DFT results

Q: What does DFT-r2SCAN give for sudburyite (PdSb)?
A: The unit-cell volume (4 atoms) is 82.45 Å³.

Q: What does r2SCAN+rVV10 give for cubic Pt2HgIn3 [Pn-3m, no. 224]?
A: The unit-cell volume is 259.4 Å³ and the number of atoms in the cell is 12.

Q: What does PET-OMAD-S (machine-learned potential) give for orthorhombic MgCa2S3 [Immm, no. 71]?
A: The unit-cell volume (12 atoms) is 248.5 Å³ and the volume per atom is 20.71 Å³.

Q: What does OFR2 give for Sc3P2Se [Immm]?
A: The unit-cell volume is 226.9 Å³ and the number of formula units Z is 2.

Q: What does r2SCAN+rVV10 give for SnHfSi2O8 [C2/m]?
A: The unit-cell volume is 238.6 Å³ and the number of formula units Z is 2.

Task: estimate the DFT-r2SCAN result for rhombohedral Sr2Pt3O8 [R-3m, no. 166].
Answer: unit-cell volume (hexagonal axes) 558.1 Å³, number of atoms in the cell 39 and volume per atom 14.31 Å³

Q: What does HSE06+D3 give for rhombohedral MgInI3 [R-3, no. 148]?
A: The unit-cell volume (hexagonal axes, Z = 6) is 1113 Å³.

Q: What does DFT-PBEsol give for pyrite-type PbO2 [Pa-3, no. 205]?
A: The unit-cell volume is 155.4 Å³, the number of atoms in the cell is 12 and the volume per atom is 12.95 Å³.

Task: estimate the r2SCAN+U result for monoclinic Zn2V4O9 [C2/m, no. 12].
Answer: unit-cell volume (30 atoms) 309.6 Å³

Q: What does DFT-PBEsol give for tetragonal ZrFeSi [P4/nmm, no. 129]?
A: The unit-cell volume (6 atoms) is 89.56 Å³ and the volume per atom is 14.93 Å³.

Q: What does TPSS give for cubic Ba2GaSbO6 [Fm-3m, no. 225]?
A: The unit-cell volume (Z = 4) is 529.2 Å³.

Task: estimate the DFT-r2SCAN result for tetragonal ZrPbO4 [I4_1md, no. 109].
Answer: unit-cell volume 323.2 Å³ and number of formula units Z 4